Computed values

With TASK, we obtain for ScGaAlN3 (Imm2, no. 44) a directionally averaged hole effective mass (harmonic mean) of 0.533 m0. With DFT-LDA, we obtain for K3AuS2 (R32, no. 155) a directionally averaged hole effective mass (harmonic mean) of 2.052 m0. With r2SCAN meta-GGA, we obtain for cubic perovskite lead metastannate (Pm-3m, no. 221) (remark: doubtful) a directionally averaged hole effective mass (harmonic mean) of 1.432 m0. Calculations on CsNaAg2Se2 (P-3m1, no. 164) with PBEsol+D3(BJ) (remark: doubtful: the gap is so narrow that the bands may be inverted) yield a directionally averaged hole effective mass (harmonic mean) of 0.100 m0.